rhombohedral SrBi₂S₄ in R3̄m was studied in r²SCAN+rVV10 (remark: doubtful: it includes the strain energy of another functional's geometry), where its energy relative to the R3m phase equals -197.2 meV/atom.